Simulation summary

PET-OMat-S (machine-learned potential) predicts that Ba2CuNi3P8 [P-4m2] has a cell volume V of 254.3 Å³, a number of atoms in the cell of 14 and a volume per atom of 18.16 Å³.
r²SCAN+U gives GdGeNaO6Ti [P-1] a cell volume V (20 atoms) of 214.6 Å³.
r²SCAN gives LiMgO6OsTi [R3] a cell volume V (hexagonal axes, Z = 3) of 303.6 Å³.
r²SCAN gives AuCoHf4 [P4/mmm] a cell volume V of 114.2 Å³, a number of atoms in the cell of 6 and a volume per atom of 19.04 Å³.
r²SCAN gives AlB2-type B2Ta a cell volume V of 27.34 Å³, a number of atoms in the cell of 3 and a volume per atom of 9.114 Å³.
EAM (force field) predicts that D022 Pd3Ta has a cell volume V (Z = 2) of 125.9 Å³.
r²SCAN+rVV10 gives AuCeKS3 [Cmcm] a cell volume V (Z = 4) of 588.7 Å³.
LDA predicts that GaN2Sc [P-4m2] has a cell volume V (4 atoms) of 50.25 Å³.
r²SCAN predicts that CuGa2Te4 [P-42m] has a cell volume V (7 atoms) of 206.8 Å³.
PET-OMat-S (machine-learned potential) gives Na3SrCa2AsSb2 [Amm2] a cell volume V (18 atoms) of 519.3 Å³.
rev-vdW-DF2 predicts that CrHf2In [P4/mmm] has a cell volume V (4 atoms) of 75.29 Å³ and a volume per atom of 18.82 Å³.
r²SCAN predicts that SrLa2InN [P4/mmm] has a cell volume V of 138.6 Å³ and a number of atoms in the cell of 5.